DFT results

* RbNbCl<sub>6</sub> in No. 15: r2SCAN+rVV10 bulk modulus K 16 GPa
* CoU<sub>2</sub>S<sub>5</sub> in No. 15: r2SCAN bulk modulus K 76 GPa